Calculated properties

Calculations on monoclinic Cs$_2$ScGaS$_4$ (C2) with HSE06 yield a theoretical minimum direct band gap of 3.92 eV, a density of 3.10 g/cc and an energy relative to competing phases of 41 meV/atom.